Task: estimate the r²SCAN result for As$_2$CaCu (Pnma).
Answer: quadrupole coupling size (Cu) 7.91 MHz and highest NQR line (Cu) 3.96 MHz

Q: What does r²SCAN give for Co2Ni3Pd (R-3m)?
A: The quadrupole coupling size (Pd) is 2.43 MHz and the highest NQR line (Pd) is 0.730 MHz.